Calculated properties

WPtAu (space group I4mm) | r2SCAN+rVV10 (remark: doubtful) | unscreened plasma frequency along c 5.007 eV